{"formula": "Ti₄C₂SeS", "sg": "P6̄m2", "xc": "DFT-r2SCAN", "distance to the convex hull [meV/atom]": 3, "E_coh per atom [eV/atom]": 6.25, "DOS at the Fermi level [per eV per atom]": 0.25, "bare electronic specific heat coefficient γ [mJ/(mol K²)]": 4.72, "ρ [g/cc]": 5.24}
{"formula": "VPtSi", "sg": "P63/mmc", "xc": "DFT-r2SCAN", "distance to the convex hull [meV/atom]": 92, "E_coh per atom [eV/atom]": 5.70, "DOS at the Fermi level [per eV per atom]": 0.49, "bare electronic specific heat coefficient γ [mJ/(mol K²)]": 3.45, "ρ [g/cc]": 10.77, "spin-orbit-corrected formation energy per atom [eV/atom]": -0.687}
{"formula": "Au₂PdSn", "sg": "F4̄3m", "xc": "DFT-r2SCAN", "distance to the convex hull [meV/atom]": 103, "E_coh per atom [eV/atom]": 3.70, "DOS at the Fermi level [per eV per atom]": 0.39, "bare electronic specific heat coefficient γ [mJ/(mol K²)]": 3.68, "ρ [g/cc]": 14.3, "spin-orbit-corrected formation energy per atom [eV/atom]": -0.143}
{"formula": "SrIr₂Al₉", "sg": "P6/mmm", "xc": "DFT-r2SCAN", "distance to the convex hull [meV/atom]": 0.0, "E_coh per atom [eV/atom]": 4.63, "DOS at the Fermi level [per eV per atom]": 0.12, "bare electronic specific heat coefficient γ [mJ/(mol K²)]": 3.4, "ρ [g/cc]": 5.18, "spin-orbit-corrected formation energy per atom [eV/atom]": -0.590}
{"formula": "Ba₃Ir₂O₇", "sg": "I4/mmm", "xc": "DFT-r2SCAN", "distance to the convex hull [meV/atom]": 55, "E_coh per atom [eV/atom]": 5.32, "DOS at the Fermi level [per eV per atom]": 0.42, "bare electronic specific heat coefficient γ [mJ/(mol K²)]": 12.0, "ρ [g/cc]": 8.72, "spin-orbit-corrected formation energy per atom [eV/atom]": -1.996}
{"formula": "YMn₆Ge₆", "sg": "P6/mmm", "xc": "DFT-r2SCAN", "distance to the convex hull [meV/atom]": 36, "E_coh per atom [eV/atom]": 3.88, "DOS at the Fermi level [per eV per atom]": 0.26, "bare electronic specific heat coefficient γ [mJ/(mol K²)]": 7.8, "ρ [g/cc]": 7.49}
{"formula": "CoRuZnGa", "sg": "I4̄m2", "xc": "DFT-r2SCAN", "distance to the convex hull [meV/atom]": 111, "E_coh per atom [eV/atom]": 3.95, "DOS at the Fermi level [per eV per atom]": 0.40, "bare electronic specific heat coefficient γ [mJ/(mol K²)]": 3.80, "ρ [g/cc]": 9.44}
{"formula": "BaAg₂BiSb", "sg": "P4/nmm", "xc": "r2SCAN+rVV10", "distance to the convex hull [meV/atom]": 0.0, "E_coh per atom [eV/atom]": 3.34, "DOS at the Fermi level [per eV per atom]": 0.29, "bare electronic specific heat coefficient γ [mJ/(mol K²)]": 3.35, "ρ [g/cc]": 8.18, "spin-orbit-corrected formation energy per atom [eV/atom]": -0.547}